Calculated properties

r2SCAN + SOC gives Ni3Zn in Pm-3m, no. 221 an orbital moments (spins along a, Ni) of 0.034 μB.

r2SCAN + SOC gives CrMn2Zn in Fm-3m, no. 225 an orbital moments (spins along a, Cr) of -0.018 μB and an orbital moments (spins along a, Mn) of 0.002 μB.

r2SCAN + SOC gives Fe3CoB4 in Pm, no. 6 an orbital moments (spins along b, Co) of 0.010 μB and an orbital moments (spins along [1 0 −0.01], Co) of 0.001 μB.

r2SCAN + SOC predicts that Nb2MoCo in P4/mmm, no. 123 has an orbital moments (spins along c, Co) of 0.063 μB and an orbital moments (spins along a, Co) of 0.063 μB.

r2SCAN + SOC gives Sc4FeIr3 in I4/mmm, no. 139 an orbital moments (spins along [110], Fe) of 0.055 μB.

r2SCAN + SOC gives NiRuRhIr in R3m, no. 160 an orbital moments (spins along c, Ni) of 0.054 μB and an orbital moments (spins along a, Ru) of -0.002 μB.

r2SCAN + SOC gives TcBr3 in Pmmn, no. 59 an orbital moments (spins along [0.11 1 0], Tc) of 0.025 μB and an orbital moments (spins along c, Tc) of 0.025 μB.

r2SCAN + SOC gives Na2MnSe3 in C2/m, no. 12 an orbital moments (spins along b, Mn) of 0.022 μB.